{"compound": "CdSn4Se5", "space_group": "I4/m", "method": "DFT-PBEsol", "volume of the conventional unit cell [Å³]": 510.4, "number of formula units Z": 2}
{"compound": "Ge3Si2C3", "space_group": "Pm", "method": "PET-MAD-S 1.6 (machine-learned potential)", "unit cell volume [Å³]": 109.3, "number of atoms in the cell": 8}
{"compound": "Li8S3O", "space_group": "Pm-3m", "method": "DFT (LDA)", "unit cell volume [Å³]": 154.8, "number of atoms in the cell": 12}
{"compound": "FeRhO4", "space_group": "I41md", "method": "r²SCAN+U", "unit-cell volume [Å³]": 246.0, "number of formula units Z": 4}